Calculated properties

| compound | space group | theory | result |
|---|---|---|---|
| Al5P4Sb | I-4m2 | PBEsol+D3(BJ) | unit cell volume 434.9 Å³; number of atoms in the cell 20 |
| Ir7Zn | Fm-3m | GFN1-xTB (tight binding) | unit cell volume 477.6 Å³; number of formula units Z 4 |
| Ag2CuSnTe4 | I-42m | r²SCAN+rVV10 | cell volume V 485.0 Å³; number of formula units Z 2 |
| ZnO | F-43m | WC | unit cell volume (Z = 4) 93.69 Å³ |
| Ta2TiNi6Al3 | Immm | PBEsol | conventional cell volume (24 atoms) 306.9 Å³; volume per atom 12.79 Å³ |
| CsNbN2 | Fd-3m | HSE06 | volume of the conventional unit cell (Z = 8) 696.6 Å³; volume per atom 21.77 Å³ |
| L12 HfPt3 | Pm-3m | PBE | unit cell volume (Z = 1) 65.72 Å³ |
| rhombohedral ScSiSe3 | R-3 | HSE06+D3(BJ) | volume of the unit cell (hexagonal axes, 30 atoms) 686.4 Å³ |
| cubic AuMgCuZn intermetallic | F-43m | WC | conventional cell volume (16 atoms) 237.1 Å³ |
| rhombohedral iridium platinum nickel silicide IrPtNiSi3 | R3m | PET-OMat-S (machine-learned potential) | volume of the unit cell (hexagonal axes) 272.9 Å³; number of formula units Z 3; volume per atom 15.16 Å³ |
| orthorhombic chromium tungsten nitride CrWN2 | Pmm2 | r2SCAN | unit-cell volume 36.90 Å³; number of atoms in the cell 4 |
| Ca2P2O7·2H2O | P-1 | r²SCAN+rVV10 | volume of the unit cell 366.2 Å³; number of formula units Z 2; volume per atom 10.77 Å³ |
| orthorhombic rhodium oxide Rh2O3 | Pbca | r2SCAN | volume of the unit cell 414.4 Å³; number of formula units Z 8 |
| orthorhombic In3Al2P2As3 | Imm2 | r2SCAN | volume of the unit cell 500.4 Å³; number of formula units Z 2; volume per atom 25.02 Å³ |
| HgCu3S3Te | R3m | PBEsol | unit cell volume (hexagonal axes, 24 atoms) 476.6 Å³ |
| rhombohedral CuTeBiSe | R3m | HSE06 | unit-cell volume (hexagonal axes, Z = 3) 371.4 Å³; volume per atom 30.95 Å³ |
| BiCrF8 | C2/c | r²SCAN+U | conventional cell volume (40 atoms) 686.0 Å³ |
| Rh7Al | Fm-3m | PET-OMat-S (machine-learned potential) | cell volume V 446.9 Å³; number of formula units Z 4 |
| trigonal copper scandium sulfide CuScS2 | P3m1 | r2SCAN | cell volume V 72.64 Å³; number of atoms in the cell 4 |
| C14 Laves phase BaMg2 | - | r2SCAN | cell volume (12 atoms) 407.5 Å³; volume per atom 33.96 Å³ |
| SrC2-I | - | MACE-MPA-0+D3(BJ) (machine-learned potential) | unit cell volume 111.0 Å³; number of atoms in the cell 6 |
| tetragonal Hf5Ru4Ir intermetallic | P4/mmm | r2SCAN | volume of the conventional unit cell 169.5 Å³; number of formula units Z 1; volume per atom 16.95 Å³ |
| cubic DyAl2 intermetallic | Fd-3m | r2SCAN | unit cell volume 479.8 Å³; number of atoms in the cell 24 |
| rhombohedral cadmium hafnium fluoride CdHfF6 | R-3 | PET-OMat-S (machine-learned potential) | unit-cell volume (hexagonal axes) 459.8 Å³; number of formula units Z 3 |